Simulation summary

According to r²SCAN+U, Ba2MnNbO6 (C2/c) (at 600 K) has an ω at 50% κ_ph accumulation of 61 cm-1 and an ω at 90% κ_ph accumulation of 223 cm-1.

According to r²SCAN+U, K3SrCe2O6 (C2/m) has a theoretical full band gap of the gapped spin channel of 4.15 eV.